Calculated properties

orthorhombic IrTiP(001) surface (Pnma, #62) (Ir-terminated, with P beneath) was studied in r2SCAN, where its isotropic part of the surface stress tensor (positive for tension) equals 3.0 N/m.

Within r2SCAN, the (100) surface of Ba2TiNbO6 (Fm-3m) (ending in half a plane of Ba2O2 over TiNbO4) is found to have an isotropic part of the surface stress tensor (positive for tension) of 2.4 N/m.

triclinic C₂H₅KN₃O₃PS₂(11̄0) surface (P1̄, #2) (S-terminated, with half a plane of H and HN beneath) was studied in r²SCAN+rVV10, where its isotropic part of the surface stress tensor (positive for tension) equals 0.1 N/m.

trigonal GST-427(0001) surface (Te-terminated, with Sb beneath) was studied in r²SCAN+rVV10, where its isotropic part of the surface stress tensor (positive for tension) equals 0.2 N/m.

Within r²SCAN+rVV10, orthorhombic SnLa₆P₄(010) surface (Cmcm, #63) (terminated by 2 La, with LaSn beneath) is found to have an isotropic part of the surface stress tensor (positive for tension) of -0.6 N/m.

Within r²SCAN+rVV10, monoclinic SnSiS₃(110) surface (P2₁/c, #14) (Sn-terminated, with 3 S beneath) is found to have an isotropic part of the surface stress tensor (positive for tension) of -0.3 N/m.

Within r²SCAN+rVV10, the (100) surface of Bi (Im-3m) (ending in Bi over Bi) is found to have an isotropic part of the surface stress tensor (positive for tension) of 0.3 N/m.

Within r2SCAN, tetragonal MgLaGe(001) surface (P4/nmm, #129) (La-terminated, with Ge beneath) is found to have an isotropic part of the surface stress tensor (positive for tension) of 1.8 N/m.

monoclinic Au₂Tl₂P₂Se₆(100) surface (C2/m, #12) (Se-terminated, with Tl beneath) was studied in r²SCAN+rVV10, where its isotropic part of the surface stress tensor (positive for tension) equals 0.3 N/m.

Within r2SCAN, trigonal U₂N₂Se(101̄0) surface (P3̄m1, #164) (terminated by half a plane of UN, with half a plane of UN and Se beneath) is found to have an isotropic part of the surface stress tensor (positive for tension) of 0.5 N/m.

Within r2SCAN, the (001) surface of ZrRh2Pt (P4/mmm) (ending in half a plane of Rh over ZrPt) is found to have an isotropic part of the surface stress tensor (positive for tension) of 1.0 N/m.

The (201) surface of V2Se (C2/m) (ending in Se over V and V) was studied in r2SCAN, where its isotropic part of the surface stress tensor (positive for tension) equals -0.2 N/m.

Within r2SCAN, L12 Pt₃Mn(111) surface (Pt3Mn-terminated, with Pt3Mn beneath) is found to have an isotropic part of the surface stress tensor (positive for tension) of 2.9 N/m.

Within r2SCAN, the (011) surface of K2PdS2 (Immm) (ending in K over S) is found to have an isotropic part of the surface stress tensor (positive for tension) of 0.5 N/m.

The (041) surface of Tm2ReB6 (Pbam) (ending in B over 2 B) was studied in r2SCAN, where its isotropic part of the surface stress tensor (positive for tension) equals 2.6 N/m.

Within r2SCAN, tetragonal Ta₂LaLi₂O₇(001) surface (I4/mmm, #139) (terminated by half a plane of Li, with O beneath) is found to have an isotropic part of the surface stress tensor (positive for tension) of -1.5 N/m.

Within r2SCAN, the (110) surface of Nd4MgIr (F-43m) (ending in Mg over Ir, 5 Nd and Nd6Mg2Ir2) is found to have an isotropic part of the surface stress tensor (positive for tension) of 0.6 N/m.

Within r2SCAN, trigonal ditantalum nitride(101̄0) surface (P3̄1m, #162) (terminated by half a plane of Ta₂N, with Ta₂N beneath) is found to have an isotropic part of the surface stress tensor (positive for tension) of 0.9 N/m.

Within r2SCAN, alpha-silver antimony sulfide(102) surface (C2/c, #15) (S-terminated, with S and Ag₂Sb₂ beneath) is found to have an isotropic part of the surface stress tensor (positive for tension) of 0.1 N/m.

The (111) surface of Y3InO (Pm-3m) (ending in half a plane of O over Y3In) was studied in r2SCAN, where its isotropic part of the surface stress tensor (positive for tension) equals 0.4 N/m.

Within r2SCAN, the (110) surface of TaNb4Mo5 (P4/mmm) (ending in TaNb4Mo5 over TaNb4Mo5) is found to have an isotropic part of the surface stress tensor (positive for tension) of 3.9 N/m.

Within r2SCAN, Heusler alloy TiRu₂Ge(111) surface (terminated by half a plane of Ti, with Ru beneath) is found to have an isotropic part of the surface stress tensor (positive for tension) of 1.8 N/m.

monoclinic Ni₅O₈(100) surface (C2/m, #12) (Ni-terminated, with 4 O beneath) was studied in r²SCAN+U, where its isotropic part of the surface stress tensor (positive for tension) equals -0.9 N/m.

Within r2SCAN, monoclinic CuCa₂F₈(010) surface (C2/m, #12) (terminated by 2 F, with Ca₂CuF₄ beneath) is found to have an isotropic part of the surface stress tensor (positive for tension) of 0.6 N/m.

orthorhombic Sr₅As₄(110) surface (Cmce, #64) (terminated by half a plane of Sr, with Sr and As beneath) was studied in r²SCAN+rVV10, where its isotropic part of the surface stress tensor (positive for tension) equals 0.9 N/m.

Within r²SCAN+rVV10, the (101) surface of Eu3Bi2S4F4 (I4/mmm) (ending in F over Eu and S) is found to have an isotropic part of the surface stress tensor (positive for tension) of 0.7 N/m.

The (10-1) surface of La2Ti2O7 (P21) (ending in O over O) was studied in r2SCAN, where its isotropic part of the surface stress tensor (positive for tension) equals 0.3 N/m.